Calculated properties

We ran r²SCAN+rVV10 on RaTiO3 (space group R3m, no. 160) and found that its energy of the next band above the CBM at the same k-point, relative to the CBM is 0.13 eV, its closest approach in energy of the top valence band to the next lower band around the VBM is 0.03 eV, its hole effective mass in the lightest direction is 2.48 m0, its largest principal effective mass of holes is 2.72 m0, its energy separation between the VBM and the opposite-spin valence band edge is 0.00 eV and its energy separation between the highest and second-highest valence bands at the VBM k-point is 0.03 eV.